Calculated properties

Q: What does r2SCAN+rVV10 give for rhombohedral Cr2Te2Se (space group R-3m)?
A: The monolayer EA is 4.54 eV, the layer thickness z_max − z_min from atomic coordinates is 6.13 angstrom, the strain ε of the layer when freed from the bulk is -0.3 %, the interlayer d-spacing of the bulk is 9.48 angstrom and the shortest distance between atoms in adjacent layers is 4.02 angstrom.

Task: estimate the r²SCAN result for monoclinic Sr2ZnGa2 (space group C2/m).
Answer: reflectance (λ = 450 nm) 49 %, reflectance (λ = 550 nm) 48 %, reflectance (λ = 633 nm) 51 % and reflectance (λ = 650 nm) 51 %

Task: estimate the r²SCAN result for the (011) surface of Ga2GeO5 (space group Pnnm) (ending in O over GaO2).
Answer: displacement of surface oxygen atoms away from the middle of the slab 0.17 angstrom

Q: What does r2SCAN+SOC give for cubic Ti3Sn (space group Pm-3m) (-1.6% biaxial strain in the (001) plane)?
A: The theoretical bandgap is 0.00 eV.